Calculated properties

With r2SCAN meta-GGA, we obtain for TaIr7 (P4/mmm) a magnetic moment of 0.00 μB/atom.

With r2SCAN+rVV10, we obtain for Ni2Sc3As3 (Imm2) a magnetic moment of 0.00 μB/atom.

Calculations on Cu2RuNi (I4/mmm) (using the NiAgCu2 cell parameters) with PW91 yield a magnetic moment of 0.48 μB/atom.

Calculations on Pb4In4Ca (I4/mmm) with r2SCAN meta-GGA yield a magnetic moment of 0.00 μB/atom.

Calculations on UScBa2O6 (Fm-3m) with r2SCAN+U (remark: the magnetic order is undecided) yield a magnetic moment of 0.00 μB/atom.

With DFT (PBE), we obtain for rock-salt SrS (Fm-3m) a magnetic moment of 0.00 μB/atom.

Calculations on AlNaS2 (R-3m) with r2SCAN meta-GGA yield a magnetic moment of 0.00 μB/atom.

Calculations on Be12Mn2C7 (R-3) with r2SCAN meta-GGA yield a magnetic moment of 0.00 μB/atom.

Calculations on Ti2Sc3GeSi4 (Cmcm) with DFT (PBE) yield a magnetic moment of 0.00 μB/atom.

Calculations on CdNa2Se2 (Cmc2_1) with r2SCAN+rVV10 yield a magnetic moment of 0.00 μB/atom.

Calculations on ZrAl3-type Pd3Mg with r2SCAN meta-GGA yield a magnetic moment of 0.00 μB/atom.

Calculations on RuCrSr2O6 (R-3) with r2SCAN+U+rVV10 yield a magnetic moment of 0.00 μB/atom.